Simulation summary

1. MoFeO4Cl [P4/nmm]: r²SCAN+U+rVV10 total spin moment per formula unit 0.00 μB